Compound; Symmetry; System; Method; Remark; Result
Ba20Ga5Rh7O44; Pm; -; r²SCAN; -; "energy above the convex hull 0.0 meV/atom; E_coh 5.13 eV per atom; DOS at the Fermi level 0.16 per eV per atom; γ_band 28.9 mJ/(mol K²); volumetric mass density 6.16 g/cc"
IrRh₂In₄; -; slab model of the (101̄1) surface, roughly 8 angstroms thick, using the ordered phase's crystallographic axes; PBEsol+DMFT; -; electronic specific heat coefficient 10.017 mJ/(mol K²)
Mg₅AgGa₆; Immm; -; r²SCAN; -; "energy above the convex hull 67 meV/atom; E_coh 2.47 eV per atom; DOS at the Fermi level 0.32 per eV per atom; γ_band 9.0 mJ/(mol K²); volumetric mass density 4.95 g/cc"
ErCo₄B₄; P4₂/nmc; -; r²SCAN; -; "energy above the convex hull 0.0 meV/atom; DOS at the Fermi level 0.34 per eV per atom; γ_band 7.29 mJ/(mol K²); volumetric mass density 8.68 g/cc; net moment of the non-4f electrons 0.00 μB per formula unit"
MgZn2Te3; Cc; -; r2SCAN+rVV10, quasi-harmonic to first order, at constant pressure, with the electrons' part, if any; -; C_P (r²SCAN, T = 300 K) 143.4 J/(mol K)
CoNi₅Pd₁₂; Cmmm; -; r²SCAN; -; "energy above the convex hull 4 meV/atom; E_coh 4.31 eV per atom; DOS at the Fermi level 0.82 per eV per atom; γ_band 34.6 mJ/(mol K²); volumetric mass density 11 g/cc"
BaSnSb₂; Pnma; element: Sn; r2SCAN+rVV10, harmonic, at constant volume; -; r²SCAN-calculated harmonic lattice heat capacity C_v at 298 K 98.0 J/(mol K)
Ti₅VRu₄; P4/mmm; -; r²SCAN; -; "energy above the convex hull 0.0 meV/atom; E_coh 6.02 eV per atom; DOS at the Fermi level 0.48 per eV per atom; γ_band 11.4 mJ/(mol K²); volumetric mass density 7.84 g/cc"
AgScCr2O8·2H2O; P-1; -; r²SCAN; -; "heat capacity at constant volume (50 K) 70 J/(mol K); heat capacity at constant volume (100 K) 142 J/(mol K); heat capacity at constant volume (200 K) 238 J/(mol K); heat capacity at constant volume (298 K) 292 J/(mol K); heat capacity at constant volume (600 K) 367 J/(mol K); heat capacity at constant volume (1000 K) 401 J/(mol K)"
amorphous W58Ni28Si14; -; -; r²SCAN; a learned potential made the glass; "vibrational entropy (300 K) 3.99 k_B per atom; E_ZPE 33.8 meV/atom"
AgCrZrS₄; P2₁/m; -; r²SCAN; -; "energy above the convex hull 73 meV/atom; E_coh 4.53 eV per atom; DOS at the Fermi level 0.30 per eV per atom; γ_band 4.90 mJ/(mol K²); volumetric mass density 4.45 g/cc"
MgAg₄Bi; F4̄3m; -; r²SCAN; -; "energy above the convex hull 85 meV/atom; E_coh 2.58 eV per atom; DOS at the Fermi level 0.40 per eV per atom; γ_band 5.64 mJ/(mol K²); volumetric mass density 9.00 g/cc; spin-orbit-corrected formation energy per atom 0.007 eV per atom"
Ca₂Ni₃CuGa₄; P4̄m2; -; r²SCAN; -; "energy above the convex hull 51 meV/atom; E_coh 3.75 eV per atom; DOS at the Fermi level 0.51 per eV per atom; γ_band 12.0 mJ/(mol K²); volumetric mass density 5.96 g/cc"
LaY₂Pt₂; P4/mbm; -; r²SCAN; -; "energy above the convex hull 93 meV/atom; E_coh 5.73 eV per atom; DOS at the Fermi level 0.93 per eV per atom; γ_band 10.95 mJ/(mol K²); volumetric mass density 9.52 g/cc; spin-orbit-corrected formation energy per atom -1.009 eV per atom"
FeNb4V3Se20; Pm; -; r2SCAN+rVV10; -; "energy above the convex hull 5 meV/atom; E_coh 4.37 eV per atom; DOS at the Fermi level 0.32 per eV per atom; γ_band 20.7 mJ/(mol K²); volumetric mass density 5.91 g/cc"
Ti₂MoCu; Fm3̄m; -; GGA-PBEsol; -; "frequency of the lowest Γ-point optical mode (negative values denote imaginary frequencies) 183.5 cm⁻¹; orientation-averaged linear thermal expansion coefficient α_L(300 K) 8.329 ppm/°C; Grüneisen constant γ at 300 K 1.559; C_p(300 K) 95.96 J/(mol K); entropy (298.15 K) 119.24 J/(mol K)"
NpAsP; P4/nmm; -; r²SCAN; -; "energy above the convex hull 43 meV/atom; E_coh 4.53 eV per atom; DOS at the Fermi level 0.49 per eV per atom; γ_band 3.45 mJ/(mol K²); volumetric mass density 9.18 g/cc; spin-orbit-corrected formation energy per atom -0.989 eV per atom"
Ti₅Ta₂FeCo₂; P4/mbm; -; r²SCAN; -; "energy above the convex hull 111 meV/atom; E_coh 5.45 eV per atom; DOS at the Fermi level 0.94 per eV per atom; γ_band 22.2 mJ/(mol K²); volumetric mass density 8.55 g/cc; spin-orbit-corrected formation energy per atom -0.109 eV per atom"
CaMg₂As₂; P3̄m1; -; GGA-PBEsol; -; "orientation-averaged linear thermal expansion coefficient α_L(300 K) 13.50 ppm/°C; Grüneisen constant γ at 300 K 1.280; C_p(300 K) 117.70 J/(mol K); entropy (298.15 K) 154.65 J/(mol K)"
Sc12Cu6In; Im-3; -; r²SCAN; -; "energy above the convex hull 31 meV/atom; E_coh 4.13 eV per atom; DOS at the Fermi level 0.45 per eV per atom; γ_band 20.1 mJ/(mol K²); volumetric mass density 4.49 g/cc"
AsTe₅; Cmmm; -; r2SCAN+rVV10; -; "energy above the convex hull 84 meV/atom; E_coh 2.52 eV per atom; DOS at the Fermi level 0.49 per eV per atom; γ_band 6.96 mJ/(mol K²); volumetric mass density 6.55 g/cc; spin-orbit-corrected formation energy per atom 0.079 eV per atom"
RbNaTiO3; C2/c; -; r²SCAN; -; "vibrational entropy at 50 K 14.4 J/(mol K); vibrational entropy at 100 K 43.8 J/(mol K); vibrational entropy at 200 K 99.0 J/(mol K); vibrational entropy at 298 K 143.4 J/(mol K); vibrational entropy at 600 K 235.8 J/(mol K); vibrational entropy at 1000 K 309.0 J/(mol K)"
Au₂ZnGa₈; C2/m; -; r²SCAN; -; "energy above the convex hull 122 meV/atom; E_coh 2.82 eV per atom; DOS at the Fermi level 0.29 per eV per atom; γ_band 7.6 mJ/(mol K²); volumetric mass density 8.18 g/cc; spin-orbit-corrected formation energy per atom -0.008 eV per atom"
pyrite PdSe₂; -; -; PBEsol+DMFT; -; electronic specific heat coefficient 5.049 mJ/(mol K²)
amorphous (GeO₂)₀.₉₁₉(Al₂O₃)₀.₀₅₄(La₂O₃)₀.₀₂₇; -; -; r2SCAN+rVV10; a learned potential made the glass; "vibrational entropy (300 K) 2.31 k_B per atom; E_ZPE 78.8 meV/atom"
Mg₃Rh₃As; R3̄m; -; r²SCAN; -; "energy above the convex hull 87 meV/atom; E_coh 4.01 eV per atom; DOS at the Fermi level 0.42 per eV per atom; γ_band 6.93 mJ/(mol K²); volumetric mass density 6.76 g/cc"
Ca2(BO3)Cl; P21/c; -; r²SCAN; -; "vibrational entropy at 50 K 7.7 J/(mol K); vibrational entropy at 100 K 34.3 J/(mol K); vibrational entropy at 200 K 92.4 J/(mol K); vibrational entropy at 298 K 139.3 J/(mol K); vibrational entropy at 600 K 238.7 J/(mol K); vibrational entropy at 1000 K 321.3 J/(mol K)"
D019 WCo3; P63/mmc; -3% biaxial strain in the (0001) plane; PBEsol+DMFT; -; electronic specific heat coefficient 17.420 mJ/(mol K²)
Ni₂Co₃Ge; P3̄m1; -; PBEsol+DMFT; -; electronic specific heat coefficient 61.32 mJ/(mol K²)
Cu₃Sn with Au substituted for 9 of the 30 Cu atoms and Bi for 3 of the 10 Sn atoms; -; -; r²SCAN; it fails the test of stability; "(V_compound − V_elements)/V_elements -7.01 %; formation enthalpy 0.0253 eV/atom; energy relative to competing phases 0.102 eV/atom"
Ba₇Ru₄O₁₅Br₂; R3̄m; -; r²SCAN; -; "energy above the convex hull 0.0 meV/atom; E_coh 5.27 eV per atom; DOS at the Fermi level 0.08 per eV per atom; γ_band 5.3 mJ/(mol K²); volumetric mass density 5.67 g/cc"
Sc₃Au₂Zn₇; R3̄m; -; r²SCAN; -; "energy above the convex hull 64 meV/atom; E_coh 2.85 eV per atom; DOS at the Fermi level 0.66 per eV per atom; γ_band 18.7 mJ/(mol K²); volumetric mass density 8.16 g/cc; spin-orbit-corrected formation energy per atom -0.418 eV per atom"